crystal	space group	theory	result
Cu1 Rh1 Si2 Sr1	No. 119	r2SCAN	unscreened plasma energy of free electrons 5.15 eV; lowest plasmon 15.23 eV; plasmonic quality −ε1/ε2 at 633 nm 0.80; sunlight absorbed by an opaque piece 39 %; daylight through a 10 nm film 54 %; width of hyperbolic range 0.00 eV
Cu5 La1 Y4	No. 123	r2SCAN	unscreened plasma energy of free electrons 4.82 eV; least unscreened plasma energy over polarisations 3.92 eV; lowest plasmon 10.28 eV; plasmonic quality −ε1/ε2 at 633 nm 0.46; sunlight absorbed by an opaque piece 39 %; daylight through a 10 nm film 46 %
Ag3 Cu1 Ti8	No. 123	r2SCAN	unscreened plasma energy of free electrons 3.02 eV; least unscreened plasma energy over polarisations 2.40 eV; lowest plasmon 11.69 eV; plasmonic quality −ε1/ε2 at 633 nm 0.05; sunlight absorbed by an opaque piece 40 %; daylight through a 10 nm film 16 %
In1 Mg1 Rh4 Sc2	No. 166	r2SCAN	unscreened plasma energy of free electrons 4.41 eV; lowest plasmon 12.27 eV; plasmonic quality −ε1/ε2 at 633 nm 0.39; sunlight absorbed by an opaque piece 42 %; daylight through a 10 nm film 33 %; width of hyperbolic range 0.00 eV
Ba2 Cu1 Pt4 Zn3	No. 115	r2SCAN	unscreened plasma energy of free electrons 3.47 eV; least unscreened plasma energy over polarisations 2.61 eV; lowest plasmon 20.53 eV; plasmonic quality −ε1/ε2 at 633 nm 0.10; sunlight absorbed by an opaque piece 43 %; daylight through a 10 nm film 32 %
Pt2 Sc4 Zn5	No. 10	r2SCAN	unscreened plasma energy of free electrons 3.71 eV; least unscreened plasma energy over polarisations 3.31 eV; lowest plasmon 12.58 eV; plasmonic quality −ε1/ε2 at 633 nm 0.70; sunlight absorbed by an opaque piece 35 %; daylight through a 10 nm film 36 %
Hf2Mn	P-3m1	r2SCAN	unscreened plasma energy of free electrons 1.72 eV; least unscreened plasma energy over polarisations 1.54 eV; lowest plasmon 17.04 eV; plasmonic quality −ε1/ε2 at 633 nm 0.21; sunlight absorbed by an opaque piece 40 %; daylight through a 10 nm film 24 %
Ir1 Y2 Zn1	No. 225	r2SCAN	unscreened plasma energy of free electrons 5.06 eV; lowest plasmon 12.96 eV; sunlight absorbed by an opaque piece 43 %; daylight through a 10 nm film 51 %; mean interband ε2 from 800 to 2500 nm 33
Ag1 Sn4	No. 125	r2SCAN	unscreened plasma energy of free electrons 6.61 eV; lowest plasmon 12.98 eV; plasmonic quality −ε1/ε2 at 633 nm 1.0; sunlight absorbed by an opaque piece 21 %; daylight through a 10 nm film 16 %; width of hyperbolic range 0.00 eV
La2 Pd4 Sn3	No. 64	r2SCAN	unscreened plasma energy of free electrons 2.86 eV; least unscreened plasma energy over polarisations 2.31 eV; lowest plasmon 12.20 eV; plasmonic quality −ε1/ε2 at 633 nm 0.17; sunlight absorbed by an opaque piece 43 %; daylight through a 10 nm film 31 %
ordered PtIn₀.₅Al₀.₅	No. 194	r2SCAN	unscreened plasma energy of free electrons 5.78 eV; least unscreened plasma energy over polarisations 4.77 eV; lowest plasmon 15.57 eV; sunlight absorbed by an opaque piece 41 %; daylight through a 10 nm film 24 %; width of hyperbolic range 0.00 eV
Ca1 Ir1 La1 Pd1	No. 216	r2SCAN	unscreened plasma energy of free electrons 2.07 eV; lowest plasmon 10.98 eV; plasmonic quality −ε1/ε2 at 633 nm 0.25; sunlight absorbed by an opaque piece 40 %; daylight through a 10 nm film 29 %; mean interband ε2 from 800 to 2500 nm 55
C2 V3	No. 63	r2SCAN	unscreened plasma energy of free electrons 3.82 eV; least unscreened plasma energy over polarisations 3.37 eV; lowest plasmon 11.31 eV; sunlight absorbed by an opaque piece 41 %; daylight through a 10 nm film 19 %; width of hyperbolic range 0.00 eV
Cu9 Sc2 Zr1	No. 166	r2SCAN	unscreened plasma energy of free electrons 3.83 eV; lowest plasmon 13.01 eV; plasmonic quality −ε1/ε2 at 633 nm 0.52; sunlight absorbed by an opaque piece 34 %; daylight through a 10 nm film 33 %; width of hyperbolic range 0.00 eV
Co4 Cu3 O12	No. 204	r²SCAN+U	unscreened plasma energy of free electrons 1.53 eV; lowest plasmon 8.30 eV; sunlight absorbed by an opaque piece 68 %; daylight through a 10 nm film 42 %; mean interband ε2 from 800 to 2500 nm 6.0
TmRh4B4	P42/nmc	r2SCAN	unscreened plasma energy of free electrons 3.75 eV; least unscreened plasma energy over polarisations 3.33 eV; lowest plasmon 19.13 eV; plasmonic quality −ε1/ε2 at 633 nm 0.03; sunlight absorbed by an opaque piece 44 %; daylight through a 10 nm film 24 %
Cr1 Mn2 O6	No. 162	r²SCAN+U	unscreened plasma energy of free electrons 1.60 eV; least unscreened plasma energy over polarisations 1.43 eV; lowest plasmon 9.51 eV; sunlight absorbed by an opaque piece 74 %; daylight through a 10 nm film 71 %; width of hyperbolic range 0.13 eV
Al1 Au2	No. 36	r2SCAN	unscreened plasma energy of free electrons 3.82 eV; least unscreened plasma energy over polarisations 3.50 eV; plasmonic quality −ε1/ε2 at 633 nm 0.52; sunlight absorbed by an opaque piece 29 %; daylight through a 10 nm film 13 %; width of hyperbolic range 0.00 eV
Rh5 Si1 Zr2	No. 55	r2SCAN	unscreened plasma energy of free electrons 2.74 eV; least unscreened plasma energy over polarisations 2.25 eV; lowest plasmon 14.04 eV; sunlight absorbed by an opaque piece 46 %; daylight through a 10 nm film 16 %; width of hyperbolic range 0.00 eV
Se2 Ta2 Te1	No. 12	r²SCAN+rVV10	unscreened plasma energy of free electrons 1.70 eV; least unscreened plasma energy over polarisations 1.31 eV; lowest plasmon 20.13 eV; sunlight absorbed by an opaque piece 63 %; daylight through a 10 nm film 41 %; width of hyperbolic range 0.00 eV
Ta6 V7	No. 166	r2SCAN	unscreened plasma energy of free electrons 2.65 eV; least unscreened plasma energy over polarisations 2.13 eV; lowest plasmon 21.57 eV; sunlight absorbed by an opaque piece 37 %; daylight through a 10 nm film 13 %; width of hyperbolic range 0.00 eV
ordered Mg₀.₅Zn₀.₅Cu	No. 123	r2SCAN	unscreened plasma energy of free electrons 8.72 eV; least unscreened plasma energy over polarisations 8.49 eV; lowest plasmon 12.66 eV; plasmonic quality −ε1/ε2 at 633 nm 1.4; sunlight absorbed by an opaque piece 22 %; daylight through a 10 nm film 38 %
Au8 Ga1	No. 71	r2SCAN	unscreened plasma energy of free electrons 7.10 eV; least unscreened plasma energy over polarisations 6.88 eV; plasmonic quality −ε1/ε2 at 633 nm 2.3; sunlight absorbed by an opaque piece 22 %; daylight through a 10 nm film 48 %; width of hyperbolic range 0.00 eV
Ca3 Ni2 Sn7	No. 65	r2SCAN	unscreened plasma energy of free electrons 4.42 eV; least unscreened plasma energy over polarisations 2.86 eV; lowest plasmon 13.33 eV; plasmonic quality −ε1/ε2 at 633 nm 0.20; sunlight absorbed by an opaque piece 38 %; daylight through a 10 nm film 26 %